{"compound": "tetragonal Zr₂MoSi₂", "space_group": "P4/mbm", "method": "PET-OMAD-S (machine-learned potential)", "unit cell volume [Å³]": 167.0, "number of atoms in the cell": 10}
{"compound": "tetragonal BaMnPF", "space_group": "P4/nmm", "method": "PBEsol", "unit cell volume [Å³]": 145.1, "number of formula units Z": 2}
{"compound": "orthorhombic SnGeSe₂", "space_group": "Pmc2₁", "method": "rev-vdW-DF2", "unit cell volume (8 atoms) [Å³]": 203.0}
{"compound": "FeTi", "space_group": "Pm-3m", "method": "EAM (force field)", "unit cell volume [Å³]": 28.13, "number of formula units Z": 1}
{"compound": "monoclinic Na₃Li₂PuO₆", "space_group": "C2/m", "method": "r2SCAN", "unit cell volume [Å³]": 270.0, "number of atoms in the cell": 24, "volume per atom [Å³]": 11.25}
{"compound": "trigonal LuY₂Ni₃Sb₃", "space_group": "P3m1", "method": "PET-MAD-S 1.6+D3(BJ) (machine-learned potential)", "unit cell volume [Å³]": 183.5, "number of formula units Z": 1}
{"compound": "Ti3NiSi4", "space_group": "Pm", "method": "PBEsol", "unit cell volume [Å³]": 109.9, "number of atoms in the cell": 8}
{"compound": "monoclinic NaGaMo₂O₈", "space_group": "C2/c", "method": "r2SCAN", "unit cell volume [Å³]": 693.1, "number of atoms in the cell": 48}